K2RbOBr in P4/mmm, tetragonal
functional: GAM
volume of the unit cell: 157.9 Å³
number of atoms in the cell: 5